DFT results

## trigonal TiCrSe$_{2}$ (P$\bar{3}$1m, trigonal)
PBEsol results
remark: doubtful
conventional cell volume (Z = 3): 201.3 Å³